compound	space group	method	remark	result
Sr4RhTi3O12	C2/m	DFT (r2SCAN)	has imaginary modes; without LO-TO splitting	highest Γ-point phonon frequency 823 cm⁻¹
Hf₃InC₂ MAX phase	-	DFT (r2SCAN)	-	incompressibility 160 GPa
PbUF₆	Cmme	r2SCAN+U	-	calculated band gap 1.8 eV
Ba2UVS6	Fm-3m	hybrid DFT (HSE06)	-	calculated E_g (direct) 0.95 eV